Crystal; Symmetry; Functional; Result
TiGeF6; Fm-3m, cubic; r²SCAN+U; "K/G 3.52; longitudinal acoustic velocity 5.68 km s⁻¹; transverse acoustic velocity 2.58 km s⁻¹; mean acoustic wave velocity 2.91 km s⁻¹; Debye temperature (Θ_D) 335 K; minimum lattice contribution to the thermal conductivity 0.90 W/(m·K)"
Sc2RhPt; Fm-3m, cubic; r2SCAN; "minimum Sc–Pt interatomic distance 2.81 Å; minimum Sc–Rh interatomic distance 2.81 Å"